tetragonal TiVO₄ (space group I4₁md), +1% uniaxial deformation along [100] | MGGAC | density of states within about 0.4 eV of the Fermi energy: 0.179 states/eV per atom | degree of spin polarisation around E_F: 99.92 % | largest on-site spin moment: 1.100 Bohr magnetons
monoclinic LaCuTeS (space group P2₁/c) | r2SCAN + spin-orbit coupling (remark: The undoped crystal's own electrons and holes change the coefficient by 10 μV/K or more up to 10¹⁸ per cm³ at 600 K and up to 10¹⁹ at 900 K, and the second set's often at heavier doping and lower temperature too. Those values hang on the gap, and on giving electrons and holes the same relaxation time. r2SCAN usually makes a gap too narrow. HSE06 gives these bands a gap of 0.87 eV) | zero-doping Seebeck coefficient at 300 K in the third most conductive principal direction: 495 uV/K | zero-doping Seebeck coefficient at 600 K in the third most conductive principal direction: 282 uV/K | zero-doping Seebeck coefficient at 900 K in the third most conductive principal direction: 199 uV/K
rhombohedral AgCuF₆ (space group R3̄) | r2SCAN shifted to the HSE06 gap | static refractive index n(0): 2.25 | ε_inf: 5.05 | 589 nm refractive index: 2.53 | long-wavelength Δn: 0.086 | Δn(589 nm): 0.118 | photon energy hν at the 1 per micron onset of direct absorption: 3.11 eV
trigonal SrNiTeO₆ (space group P312), hole carriers | r2SCAN+U + spin-orbit coupling (remark: The holes are so heavy that they may hop rather than move in bands, which the calculation assumes) | thermopower S with 1e+18 carriers/cm³ at 300 K: 738 uV/K | thermopower S with 1e+19 carriers/cm³ at 300 K: 540 uV/K | thermopower S with 1e+20 carriers/cm³ at 300 K: 346 uV/K | thermopower S with 1e+21 carriers/cm³ at 300 K: 170 uV/K